DFT results

Within r2SCAN+SOC, Ga2CdZr (P4/mmm) is found to have a cell volume V of 72.84 Å³, a number of atoms in the cell of 4 and a volume per atom of 18.21 Å³.

Within r2SCAN, Au2Sb3 (R-3m) is found to have a volume of the unit cell (hexagonal axes) of 362.2 Å³ and a number of formula units Z of 3.

Within PBEsol, spinel CdLu2Se4 is found to have a cell volume V of 1501 Å³ and a number of formula units Z of 8.

Within r2SCAN+rVV10, Bi3GeS6 (Cmc21) is found to have a unit cell volume (40 atoms) of 1002 Å³ and a volume per atom of 25.06 Å³.